Computed values

the study of adsorption in HSE06 (starting from r²SCAN's structures) predicts that a (100)-oriented surface of triclinic LiLaW2O8 (No. 2) has an energy of adsorption of H2O from the Heyd–Scuseria–Ernzerhof (HSE06) functional of -0.80 eV, an energy of adsorption of NH3 from the Heyd–Scuseria–Ernzerhof (HSE06) functional of -0.80 eV and a HSE06-calculated ΔΔE_ads(H2O − NH3) of 0.00 eV.